Calculated properties

Ba3CrS5 [P63/mcm] | r²SCAN | transport spin polarization Pt -3 %
Sr2AuUS5 [Cmc21] | r²SCAN | transport spin polarization Pt 16 %